Computed values

| Compound | Method | Remark | Result |
|---|---|---|---|
| SnSe(010) (Cmcm) with an orthorhombic Pd2B(010) overlayer | r2SCAN+rVV10 with HSE06 band edges | this method failed a lab check: a barrier's change between two metals on one substrate | electron barrier 0.08 eV; hole barrier 0.41 eV |
| Ru2B3/Ga2AsSb(001) Schottky junction | r2SCAN with HSE06 band edges | this method failed its lab check | electron barrier 0.01 eV; hole barrier 0.40 eV |
| Ta5Si3/GaAs(001) Schottky junction | r2SCAN with HSE06 band edges | this method failed its lab check | electron barrier 0.25 eV; hole barrier 0.98 eV |
| InP3/SiGe(110) Schottky junction | r2SCAN with HSE06 band edges | this method failed its lab check | electron barrier 0.73 eV; hole barrier 0.31 eV |
| Au(001) coating on SrMoO4(001) | r2SCAN+rVV10 with HSE06 band edges | - | electron barrier 1.54 eV |
| rhombohedral NaLuS2(10-14) with a hexagonal Zr(0001) overlayer | r2SCAN+rVV10 with HSE06 band edges | this method failed a lab check: a barrier's change between two metals on one substrate | electron barrier 0.301 eV; hole barrier 2.95 eV |
| Pt(100)/1L HfSe2 junction | r2SCAN+rVV10 with HSE06 band edges | the sheet didn't stay whole; this method failed a lab check: a barrier's change between two contacts, against spectra | electron barrier 0.788 eV; hole barrier 0.348 eV |
| TiN(100)/1L WSi2N4 junction | r2SCAN+rVV10 with HSE06 band edges | this method failed a lab check: a barrier's change between two contacts, against spectra | electron barrier 0.065 eV; hole barrier 2.629 eV |